LuYO3 (space group P63/mmc) was studied in HSE06 with independent particles, at long wavelengths, where its Δn(ω→0) (IPA on HSE06 bands) equals 0.051 and its HSE06 independent-particle refractive index in the long-wavelength limit equals 1.87.